Simulation summary

Within r²SCAN+U, Gd5V2O12 (gadolinium vanadium oxide) (C2) is found to have a magnetic moment of 0.42 μ_B/atom. Within r2SCAN, Cd3Al2O6 (cadmium aluminum oxide) (R3m) is found to have a G_Hill of 17.00 GPa, a VRH-averaged elastic modulus E of 49.10 GPa, a C11 of 163.0 GPa, a C12 of 128.4 GPa and a C13 of 112.7 GPa. Within r²SCAN+U shifted to the HSE06 gap, K2CoPd2O6 (C2/m) is found to have a computed E_onset − E_g of 0.17 eV, a direct absorption edge (α = 10 μm⁻¹) of 2.71 eV, an optical absorption coefficient for vertical transitions at a wavelength of 589 nm of 0.00 per μm and a maximum theoretical PV efficiency for a 0.5-micrometer-thick absorber (direct absorption only) of 15.1 %. Within AM05, intermetallic PdNi2Sn4 (R-3m) (remark: doubtful: it includes the strain energy of another functional's geometry) is found to have an enthalpy of formation of -0.25 eV per atom. Hf5O2N5 (C2/m) was studied in r2SCAN, where its cell volume per atom equals 11.6 Å3/atom. Mg2Rh5GaSi2 (P4/mbm) was studied in r2SCAN, where its resistivity–mean free path product along the worst axis equals 51.1 ×10⁻¹⁶ Ω m². Within r2SCAN, chalcopyrite silver indium disulfide (I-42d) (-4.5% equibiaxial strain in (001)) is found to have an elastic strain energy of 14.75 meV per atom and an average of the two in-plane principal stresses (tension taken as positive) of -2.172 GPa. A Zn antisite on the Mg site in Mg2ZnTe3 (magnesium zinc telluride) (Cc) (Wyckoff site 4a, (x, y, z) = (0.0, 0.25, 0.5), atomic chemical potentials minimizing the defect formation energy) was studied in r²SCAN+rVV10 with HSE06 band edges, where its formation energy (charge 0, Fermi level at VBM) equals 0.05 eV, its formation energy (charge -1, Fermi level at VBM) equals 3.51 eV and its formation energy (charge -2, Fermi level at VBM) equals 6.28 eV. Substitutional F on the Se site in ordered Mg0.4Zn0.6Se0.2S0.8 (I-4m2) was studied in r²SCAN with HSE06 band edges, where its (+/0) CTL above the VBM equals 2.56 eV, its (+/0) CTL below the CBM equals 0.97 eV, its (0/-) CTL above the VBM equals 3.21 eV and its (0/-) CTL below the CBM equals 0.32 eV. NaAgPuCl6 (P-31c) was studied in r²SCAN+rVV10, where its energy above the convex hull equals 8 meV per atom, its cohesion energy equals 3.58 eV per atom, its mass density equals 4.19 g/cc and its SOC-corrected formation energy equals -1.823 eV per atom. In2Au3P5 (R3m) was studied in MACE-MPA-0 (machine-learned potential), where its lowest q = 0 optical phonon frequency ν_opt (minus sign if imaginary) equals 17.81 1/cm. intermetallic La2Pd4Al3 (Cmce) was studied in r2SCAN, where its average Bader charge of La equals 1.45 e, its average Bader charge of Pd equals -1.66 e and its average Bader charge of Al equals 1.25 e. Ca2CuGe (calcium copper germanide) (P2_1/m) was studied in r2SCAN, where its bare plasma frequency ω_pl equals 2.44 eV, its Fermi velocity v_F (rms) equals 3.40 ×10⁵ m/s, its electrical resistivity times electron MFP equals 30.9 ×10⁻¹⁶ Ω m², its minimum plasma frequency equals 1.55 eV, its max. plasma freq. equals 3.22 eV and its resistivity scaling figure of merit ρλ for the best axis equals 19.2 ×10⁻¹⁶ Ω m². Within r2SCAN, the (1 0 0) surface of intermetallic Hf3Zr2Fe2 (C2/m) (top layer half a plane of Hf, then Hf and Zr) is found to have an outward relaxation of surface Hf atoms relative to the slab center of -0.26 angstrom. Within r²SCAN + spin-orbit coupling, Ag2AtF·H2O (P2_1) is found to have a spin splitting of the valence band of 39 meV, a VB spin-splitting coefficient α of 0.50 eV Å, a conduction-band spin splitting Δ_c of 4 meV and a CB spin-splitting coefficient α of 0.29 eV Å. CoFeRhO4 (cobalt iron rhodium oxide) (P4_122) was studied in r²SCAN+U, where its V_zz(Co) equals 1.01 ×10²¹ V/m², its η_Q(Co) equals 0.69, its magnitude of e²qQ/h at the Co site equals 10.3 MHz, its highest-frequency Co NQR line equals 2.08 MHz, its V_zz(Fe) equals 0.34 ×10²¹ V/m² and its η_Q(Fe) equals 0.99.